DFT results

formula; symmetry; functional; plasma frequency [eV]; rms Fermi velocity [×10⁵ m/s]; resistivity times mean free path [×10⁻¹⁶ Ω m²]; lowest plasma frequency [eV]; highest plasma frequency [eV]; resistivity times mean free path along best axis [×10⁻¹⁶ Ω m²]
orthorhombic B2MnMo2; Immm; DFT-r2SCAN; 4.55; 4.23; 10.9; 4.43; 4.75; 9.93